Computed values

- SrPtO3 in No. 194: r2SCAN unit cell volume 140.5 Å³, number of formula units Z 2, volume per atom 14.05 Å³
- Ti3Ta3GeSi2 in P-62m: HISS+SOC unit cell volume 140.5 Å³, number of atoms in the cell 9, volume per atom 15.62 Å³
- MgZn2O3 in P3m1: rigid-ion Morse (force field) unit cell volume 70.82 Å³, number of atoms in the cell 6
- GaAl5As6 in No. 25: PBE unit cell volume (12 atoms) 283.0 Å³
- Al2SnS4 in No. 97: r2SCAN unit cell volume 317.0 Å³, number of atoms in the cell 14, volume per atom 22.64 Å³
- RhCd2 in No. 123: HSE03 unit cell volume 62.80 Å³, number of formula units Z 1
- Tl3VCl5 in No. 193: r²SCAN+rVV10 unit cell volume (Z = 2) 465.8 Å³
- cuprite-type Ag2O: PET-OMat-S (machine-learned potential) unit cell volume 111.4 Å³, number of formula units Z 2
- V2Ni9Ga in No. 123: r2SCAN unit cell volume (Z = 1) 131.2 Å³, volume per atom 10.93 Å³
- Sc3C2 in No. 166: r²SCAN+rVV10 unit cell volume (hexagonal axes) 250.1 Å³, number of formula units Z 3
- In2GaP3 in No. 44: PET-OMat-S (machine-learned potential) unit cell volume (Z = 2) 293.4 Å³
- Sr7Ge2S6 in No. 42: r2SCAN unit cell volume (Z = 8) 3538 Å³, volume per atom 29.48 Å³
- Li5CoO4 in Aea2: r²SCAN+U unit cell volume (Z = 4) 378.4 Å³
- L21 Pd2ZrSn: vdW-DF-cx unit cell volume 281.9 Å³, number of atoms in the cell 16
- MnNiP in No. 62: r2SCAN unit cell volume 142.9 Å³, number of formula units Z 4
- Mg3SSe2 in No. 71: r²SCAN-L unit cell volume (Z = 2) 230.6 Å³